Computed values

| Formula | Symmetry | System | Functional | Remark | Result |
|---|---|---|---|---|---|
| PtSi4Ti2Zr | Pm, monoclinic | point defect Al_Si (site 1 of 4), 1/16 substitution | optB88-vdW | doubtful: it includes the strain energy of another functional's geometry | substitution energy -0.4 eV |
| LiInSe2 | Pna21 | - | r2SCAN meta-GGA | - | formation energy -1.1 eV/atom |